{"compound": "triclinic ordered AgInSe0.75S1.25", "space_group": "P1, No. 1", "method": "HSE12s", "remark": "doubtful: it includes the strain energy of another functional's geometry", "mixing energy relative to AgInS2 and AgInSe2 in the Pna21 structure [meV/atom]": 4.119}
{"compound": "hexagonal Y3BeCrS7", "space_group": "P6_3, No. 173", "method": "r²SCAN and HSE06", "static dielectric constant": 15}
{"compound": "KTl2Zn2F7", "space_group": "I4/mmm", "method": "r²SCAN", "Bader volume averaged over K sites [Å3]": 17.5, "Bader volume averaged over Tl sites [Å3]": 27.7, "Bader volume averaged over Zn sites [Å3]": 8.3, "Bader volume averaged over F sites [Å3]": 13.4}
{"compound": "tetragonal Na2LiSbSe4", "space_group": "I-4, No. 82", "method": "AM05", "remark": "doubtful: it includes the strain energy of another functional's geometry", "enthalpy of formation [eV per atom]": -0.7}
{"compound": "PmAsO4", "space_group": "I41/amd", "method": "r²SCAN", "cell volume per atom [Å³/atom]": 14}
{"compound": "monoclinic Cs2LaPaS4", "space_group": "P2/m, No. 10", "method": "r²SCAN+rVV10", "total magnetic moment per atom [μ_B/atom]": 0.0}
{"compound": "orthorhombic Ti2NbCo6Ga3", "space_group": "Immm, No. 71", "method": "MACE-MPA-0 (machine-learned potential)", "maximum zone-centre phonon frequency ω_max of the modelled cell [cm⁻¹]": 261.9, "mixing energy relative to TiCo2Ga and NbCo2Ga in the Fm-3m structure [meV/atom]": -1.183}
{"compound": "(1 0 3) orthorhombic Ni3Al2Si3 surface", "space_group": "Pmmn, No. 59", "system": "spin-unpolarized", "method": "r²SCAN", "surface energy [J/m2]": 1.6}
{"compound": "orthorhombic Ta3GeC", "space_group": "Cmcm, No. 63", "method": "r²SCAN", "reflectance (λ = 450 nm) [%]": 49, "reflectance (λ = 550 nm) [%]": 51, "reflectance (λ = 633 nm) [%]": 57, "reflectance (λ = 650 nm) [%]": 59}
{"compound": "TiN(001) coating on Ti-terminated 312 MAX-type Ti3AlC2(0001)", "method": "r²SCAN+rVV10", "work of interfacial separation per unit area [J/m2]": 2.83, "W_adh (upper limit 2 × metal surface energy) [J/m2]": 2.83, "contact angle (CA) [degrees]": 54, "interface distance d_int [Å]": 2.15}
{"compound": "amorphous 88.3TiO2–11.7Ta2O5 (mol%)", "method": "r²SCAN+rVV10", "remark": "a learned potential made the glass", "harmonic cV at 500 K [J/g·K]": 0.622, "harmonic cV at 600 K [J/g·K]": 0.646}
{"compound": "tetragonal MgScY", "space_group": "I4mm, No. 107", "method": "PBEsol", "average Fermi velocity [10⁵ m/s]": 1.800, "free-carrier plasma energy averaged over all directions [eV]": 2.642, "basal-plane Drude plasma energy ħω_p [eV]": 2.956, "Drude plasma energy ħω_p along the c axis [eV]": 1.863, "⟨ρλ⟩ (orientational average) [10⁻¹⁶ Ω m²]": 14.07, "in-plane ρλ product [10⁻¹⁶ Ω m²]": 11.33}
{"compound": "cubic KTaO3(100) on tetragonal SrS2(112)", "method": "r²SCAN+rVV10", "interface separation energy [J/m2]": 0.813, "minimum interfacial distance [Å]": 2.35, "dipole potential step across the interface [eV]": -1.20}
{"compound": "tetragonal CuInSe2(110)/cubic Ge(110) junction", "method": "r²SCAN+rVV10 with dielectric-dependent hybrid r²SCAN band edges", "remark": "this method missed its lab check", "Ec(CuInSe2) - Ec(Ge) [eV]": -0.61, "experiment": "the interface of Ge with CuInSe2: conduction band offset 0.25 eV (in size, amorphous Ge on fractured CuInSe2, staggered gaps, photoemission)"}
{"compound": "rhombohedral LaYGeS", "space_group": "R3m, No. 160", "method": "r²SCAN+rVV10", "enthalpy of formation [eV per atom]": -1.7}
{"compound": "(1 1 2) tetragonal Si2H2S3 surface", "space_group": "P-42_1c, No. 114", "method": "r²SCAN+rVV10", "surface energy [J/m2]": 0.2}
{"compound": "UOsB4", "space_group": "Cmmm", "method": "r²SCAN", "D(EF) with spin-orbit interaction [per eV per atom]": 0.49}
{"compound": "SrTiO3", "space_group": "P21/m", "system": "electrons", "method": "r²SCAN + spin-orbit coupling", "remark": "The electrons are so heavy that they may hop rather than move in bands, which the calculation assumes", "Seebeck coefficient at 900 K and a carrier concentration of 1e+18 cm⁻³ [uV/K]": -867, "Seebeck coefficient at 900 K and a carrier concentration of 1e+19 cm⁻³ [uV/K]": -668, "Seebeck coefficient at 900 K and a carrier concentration of 1e+20 cm⁻³ [uV/K]": -470, "Seebeck coefficient at 900 K and a carrier concentration of 1e+21 cm⁻³ [uV/K]": -274}
{"compound": "orthorhombic Ag3Sn(001) on tetragonal BaHCl(001)", "method": "r²SCAN+rVV10", "remark": "this method failed a lab check: work of separation", "interface separation energy [J/m2]": 0.33}
{"compound": "tetragonal BaRh2B2N", "space_group": "I4/mmm, No. 139", "method": "r²SCAN", "imaginary part of the interband dielectric function at 0.5 eV": 7.4, "imaginary part of the interband dielectric function at 0.75 eV": 11, "imaginary part of the interband dielectric function at 1 eV": 12, "imaginary part of the interband dielectric function at 1.25 eV": 11, "imaginary part of the interband dielectric function at 1.5 eV": 12, "imaginary part of the interband dielectric function at 2 eV": 13}
{"compound": "monoclinic MgSn(AsO4)2", "space_group": "C2/m, No. 12", "method": "r²SCAN shifted to the HSE06 gap", "threshold energy for direct absorption of 1 per micrometer [eV]": 4.46, "calculated absorption onset relative to the band gap [eV]": 0.78, "threshold energy for direct absorption of 10 per micrometer [eV]": 5.61, "absorption coefficient at 589 nm from direct transitions [per μm]": 0.00, "limiting efficiency of a 0.5-micrometre-thick solar cell based on the direct absorption spectrum [%]": 0.2}
{"compound": "monoclinic Y2CuAgSe4", "space_group": "Pm, No. 6", "method": "PBEsol", "mh* (harmonic average over directions) [m_e]": 0.360}
{"compound": "rhombohedral TbFeCl", "space_group": "R-3m, No. 166", "method": "r²SCAN", "remark": "4f moments left out; the magnetic order is undecided", "total magnetic moment per atom [μ_B/atom]": 0.4}
{"compound": "hexagonal Ti4CuSnC2", "space_group": "P-6m2, No. 187", "method": "r²SCAN", "total magnetic moment per atom [μ_B/atom]": 0.1}